DFT results

- tetragonal Ba₂NSnSr [P4/mmm, No. 123]: r2SCAN+rVV10 quadrupole coupling size (Sr) 128 MHz, highest NQR line (Sr) 21.2 MHz, field gradient Vzz (Sn) 6.97 ×10²¹ V/m², field gradient's asymmetry (Sn) 0.33, field gradient Vzz (N) 2.74 ×10²¹ V/m², field gradient's asymmetry (N) 0.49